Task: estimate the DFT (r2SCAN) result for BaBiO₅As [P1̄].
Answer: electron DOS mass mde 1.2 m₀, effective DOS Nc (T = 300 K) 3.2e+19 per cm³, energy distance from the lowest conduction band to the next 0.47 eV, hole eff. mass 2.4 m₀, hole DOS mass mdh 3.1 m₀ and Nv at 300 K 1.3e+20 per cm³

Task: estimate the r²SCAN with HSE06 band edges result for O-site Cl (Cl(O)) in Li₂PdO₂ (lithium palladium oxide) [Immm] (remark: further charges may be stable).
Answer: photoluminescence linewidth at 300 K for recombination of a valence-band hole with the defect in charge state 0 0.48 eV

Task: estimate the DFT (r2SCAN) result for EuYF₅ (europium yttrium fluoride) [C2/c].
Answer: energy above the convex hull 0.0 meV atom⁻¹, cohesive energy per atom 5.85 eV per atom and crystallographic density Dx 5.85 g/cm3

Task: estimate the OFR2 result for B1 PbSe.
Answer: a 6.100 Å
When it is measured, a = 6.121 Å (rock-salt).

Task: estimate the r²SCAN+U and HSE06 result for MnF₂ (manganese fluoride) [Pbcn].
Answer: frequency of the strongest IR mode 316 cm^-1, integrated IR intensity (strongest peak) 175 km/mol, sum of infrared (IR) band intensities 751 km/mol and highest polar longitudinal optical phonon frequency 508 cm^-1

Q: What does DFT (r2SCAN) give for In₂ZnN (indium zinc nitride) [Cmcm] (ε_[100] = -3%, uniaxial)?
A: The distance from indium to the furthest atom in its first coordination sphere is 2.687 Å and the mean transverse normal strain is 0.788 %.

Q: What does r²SCAN with spin–orbit coupling give for TiFeCuAl [F-43m]?
A: The Cu orbital moment for magnetization along the c axis is 0.004 Bohr magnetons and the orbital magnetic moment of copper with spins along the a axis is 0.001 Bohr magnetons.

Q: What does DD-r²SCANH with spin-orbit coupling give for Mg₂Zr₅O₁₂ (magnesium zirconium oxide) [P1̄]?
A: The difference between the lowest direct and fundamental band gaps (E_dir − Eg) in DD-r2SCANH is 0.07 eV.

Task: estimate the DFT (r2SCAN) result for Na₂In₂(HPO₄)₄·H₂O [P1̄].
Answer: electron effective mass me* at 18° to [101̄] 0.47 m₀, electron effective mass me* at 13° to [101] 0.49 m₀ and effective electron mass at 16° to the b* axis 0.57 m₀

Q: What does hybrid DFT (HSE06) give for AgZrF₆ (silver zirconium fluoride) [I4/m] (wavelength: 193)?
A: The refractive index n at 193 nm from the HSE06 band structure is 1.53 and the birefringence at 193 nm from the HSE06 band structure is 0.049.

Task: estimate the r²SCAN with HSE06 band edges result for O-site Cl (Cl(O)) in cubic Y₂O₃ (remark: further charges may be stable).
Answer: number of unpaired electrons in the +1 charge state 0.00 and number of unpaired electrons in the 0 charge state 1

Task: estimate the G0W0+BSE result for Al₂CaSiGeO₈ [P3].
Answer: binding energy of the first direct exciton 1.067 eV, lowest bright exciton energy 6.447 eV and n_BSE(589 nm) 1.640
As measured, Al2CaSiGeO8 (phase not stated) has a refractive index of 1.615 (at 589 nm, greatest principal value).

Q: What does r²SCAN with spin–orbit coupling give for electrons in PbIF [P4/nmm]?
A: The S (900 K, doping 1e+18 cm⁻³) is -549 μV/K, the S (900 K, doping 1e+19 cm⁻³) is -353 μV/K, the S (900 K, doping 1e+20 cm⁻³) is -179 μV/K and the S (900 K, doping 1e+21 cm⁻³) is -99 μV/K.

Task: estimate the DFT (r2SCAN) result for the (010) surface of Al2PN [Cm] (15.6 Å film).
Answer: surface energy per unit area 1.05 J m-2

Task: estimate the DFT (r2SCAN) result for ZrP₅ (zirconium phosphide) [P2₁/m].
Answer: E_form -0.47 eV per atom

Q: What does r²SCAN+rVV10 give for TlPaSe₃ (thallium protactinium selenide) [R3̄]?
A: The calculated minimum direct band gap is 0.88 eV and the calculated E_gap with SO coupling is 0.70 eV.